GGA-PBEsol gives CaLaAsTe in P4/mmm a theoretical band gap of 0.0 eV.
Measurements on Cd0.75Hg0.25Te (alloy, F-43m) find an optical gap of 1.15 eV (film, electrodeposited as x = 0.72, annealed at 300 C with Hg loss, optical absorption). GGA-PBEsol gives Cd₃HgTe₄ in Pc a theoretical band gap of 0.2 eV.
HSE predicts that PbSn2ZnSe2S2 in P1 has a theoretical band gap of 1.2 eV.
HSE predicts that Hf₂TiTe₆ in C2/m has a theoretical band gap of 0.0 eV.
GGA-PBEsol predicts that BaAlGaTe₄ in P4̄2m has a theoretical band gap of 0.8 eV.
GGA-PBEsol predicts that Ag₈Al in I4/mmm has a theoretical band gap of 0.0 eV.
HSE gives CdPbO₃ in R3̄ (in the CdSnO₃ lattice) a theoretical band gap of 1.5 eV.
BEEF-vdW gives Ag₂SbAlTe₄ in I4̄ a theoretical band gap of 0.9 eV.